First-principles data

Mg2MnSe3 (space group Imm2, orthorhombic); r2SCAN+rVV10; phonon contribution to the entropy (T = 50 K): 28.8 J/(mol K); phonon contribution to the entropy (T = 100 K): 75.0 J/(mol K); phonon contribution to the entropy (T = 200 K): 151.2 J/(mol K); phonon contribution to the entropy (T = 298 K): 204.6 J/(mol K); phonon contribution to the entropy (T = 600 K): 305.4 J/(mol K); phonon contribution to the entropy (T = 1000 K): 380.4 J/(mol K)
Ni2RhPt8 (space group P-1, triclinic); r2SCAN; E above hull: 27 meV per atom; cohesion energy: 5.53 eV per atom; density of states at the Fermi level: 1.10 per eV per atom; γ_band: 28.6 mJ/(mol K²); mass density: 18.5 g/cm3; energy of formation including the spin-orbit interaction: -0.048 eV per atom